DFT results

r2SCAN+U predicts that CaNiF₆ (space group R3̄, no. 148) has a vibrational free energy (50 K) of 59 meV/atom, a vibrational free energy (100 K) of 56 meV/atom, a vibrational free energy (200 K) of 44 meV/atom, a vibrational free energy (298 K) of 24 meV/atom, a vibrational free energy (600 K) of -75 meV/atom and a vibrational free energy (1000 K) of -262 meV/atom.

PET-OMat-S (machine-learned potential) gives LaPd₂Cd (space group R3̄m, no. 166) (remark: without LO-TO splitting) a highest zone-center phonon frequency of 163 cm⁻¹.

r2SCAN predicts that Ba₂Pd₂Zn (space group Immm, no. 71) has a reflectance (450 nm) of 39 %, a reflectance (550 nm) of 46 %, a reflectance (633 nm) of 46 % and a reflectance (650 nm) of 47 %.

r2SCAN gives La₃CoGa₃Sn₂ (space group P6̄2m, no. 189) a resistivity times mean free path along worst axis of 34.6 ×10⁻¹⁶ Ω m² and a spin polarisation of current of 43 %.

r2SCAN gives CdGaPS (space group R3m) a formation energy of -0.6 eV per atom.

r2SCAN+rVV10 predicts that ZnAl2Te2Se2 (space group C2) (at 300 K) has a median free path (heat carriers) of 95 nm, a median speed (heat carriers) of 2.1 km/s and a median lifetime (heat carriers) of 41 ps.

r2SCAN predicts that the (101) surface of Pd5SnSi (space group P4/mmm) (ending in half a plane of Pd over Pd and Pd) has a work function of 4.5 eV.

r2SCAN predicts that VSi (space group P2₁3, no. 198) has a shear modulus of 85 GPa and a Young's modulus of 221 GPa.

DD-RSH-CAM gives InGa2AlSb4 (space group I-4) a calculated smallest direct gap of 0.849 eV.

r2SCAN predicts that the (131) surface of NiTh4N3 (space group Cmcm) (no spin) has a work function of 2.5 eV.

r2SCAN predicts that Mg2NiIn2 (space group I41/amd) has a volume of 20 Å³ per atom.

r2SCAN+rVV10 gives Tl2ZnGeCl6 (space group R-3) a band centre from the valence band top (filled shells, Ge 4s) of -5.87 eV, an electrons per atom (filled shells, Ge 4p) of 1.5, an electrons per atom (filled shells, Cl 3p) of 5.5 and a band centre from the valence band top (filled shells, Cl 3p) of -2.72 eV.

HSE06 predicts that Y vacancy in Y2O2(O2) (space group C2/m) has a transition level above valence band (-2/-3) of 1.89 eV and a transition level below conduction band (-2/-3) of 3.85 eV.

r2SCAN+SOC predicts that hole-type charge carriers in ordered W₀.₅Mo₀.₅Te₂ (space group Cmm2, no. 35) (remark: The undoped crystal's own electrons and holes change the coefficient by 10 μV/K or more up to 10¹⁹ per cm³ at 900 K, and the second set's often at heavier doping and lower temperature too. Those values hang on the gap, and on giving electrons and holes the same relaxation time. r2SCAN usually makes a gap too narrow. HSE06 gives these bands a gap of 1.07 eV) has a Seebeck coefficient at 600 K (doping 1e+18 per cm³) of 610 μV/K, a Seebeck coefficient at 600 K (doping 1e+19 per cm³) of 415 μV/K, a Seebeck coefficient at 600 K (doping 1e+20 per cm³) of 226 μV/K and a Seebeck coefficient at 600 K (doping 1e+21 per cm³) of 88 μV/K.

r2SCAN+rVV10 predicts that the XeIF₇(001)/CaO(100) interface has a work of separation of 0.156 J/m², a shortest distance across of 2.66 Å and an interface dipole of 1.97 eV.

r2SCAN predicts that sodium manganese(III) oxide (NaMnO₂) (space group Pmmn, no. 59) has a mean spins with what they induce (Mn) of 3.91 μB.